Formula & Functional & Remark & Amorphous limit of thermal conductivity (Cahill–Pohl) at 300 K [W/(m·K)] & High-temperature k$_{min}$ from the Cahill model [W/(m·K)] & Compressional wave velocity [km/s] & Transverse acoustic velocity [km/s] \\
\hline
non-crystalline Ge–Sb–Se (31 at.% Ge, 33 at.% Sb and 36 at.% Se) & r2SCAN+rVV10 & a learned potential made the glass; its conductivities tend to be high & 0.34 & 0.35 & 2.76 & 1.55 \\
non-crystalline Al-Ba-O-N (cation ratio Al:Ba = 61:39, N/(N+O) = 0.17) & r2SCAN+rVV10 & a learned potential made the glass & 0.84 & 0.93 & 5.10 & 2.69 \\
amorphous Hf92La8 oxide & r2SCAN+rVV10 & a learned potential made the glass & 0.91 & 1.0 & 4.76 & 2.49 \\
amorphous B68H27N5 at 1.439 g/cm³ & r2SCAN+rVV10 & a learned potential made the glass & 1.6 & 2.2 & 7.89 & 4.92 \\
non-crystalline In–Ge–Te–S (18 at.% In, 31 at.% Ge, 10 at.% Te and 41 at.% S) & r2SCAN+rVV10 & a learned potential made the glass; its conductivities tend to be high & 0.43 & 0.44 & 3.26 & 1.77 \\
amorphous Hf52Si26La22 oxide & r2SCAN+rVV10 & a learned potential made the glass & 0.85 & 0.93 & 4.62 & 2.39 \\
non-crystalline In–Ge–Se (20 at.% In, 49 at.% Ge and 31 at.% Se) & r2SCAN+rVV10 & a learned potential made the glass; its conductivities tend to be high & 0.45 & 0.47 & 3.45 & 1.90 \\
non-crystalline Si-Ca-O-N (cation ratio Si:Ca = 57:43, N/(N+O) = 0.31) & r2SCAN+rVV10 & a learned potential made the glass & 1.1 & 1.4 & 6.63 & 3.61 \\
non-crystalline Ge–Sb–Se (42 at.% Ge, 23 at.% Sb and 35 at.% Se) & r2SCAN+rVV10 & a learned potential made the glass; its conductivities tend to be high & 0.37 & 0.38 & 2.93 & 1.66 \\
non-crystalline TiNbO$_{x}$ (Ti:Nb = 89:11) & r2SCAN+rVV10 & a learned potential made the glass & 1.1 & 1.3 & 6.03 & 3.19 \\
non-crystalline Ge–As–Te–Se (24 at.% Ge, 10 at.% As, 58 at.% Te and 8 at.% Se) & r2SCAN+rVV10 & a learned potential made the glass; its conductivities tend to be high & 0.24 & 0.25 & 2.21 & 1.20 \\
non-crystalline HfLaO$_{x}$ (Hf:La = 60:40) & r2SCAN+rVV10 & a learned potential made the glass & 0.80 & 0.86 & 4.49 & 2.32 \\
amorphous Si oxynitride with 30% N & r2SCAN+rVV10 & a learned potential made the glass; the cells have voids & 1.2 & 1.5 & 7.24 & 4.26 \\
non-crystalline HfZrYTiO$_{x}$ (Hf:Zr:Y:Ti = 51:29:12:8) & r2SCAN+rVV10 & a learned potential made the glass & 0.96 & 1.1 & 5.09 & 2.64 \\
non-crystalline hafnium silicon oxide (Si/(Hf+Si) = 0.34) & r2SCAN+rVV10 & a learned potential made the glass & 0.87 & 0.96 & 4.58 & 2.45 \\
amorphous Ge20In20Te60 & r2SCAN+rVV10 & a learned potential made the glass; its conductivities tend to be high & 0.27 & 0.27 & 2.45 & 1.34 \\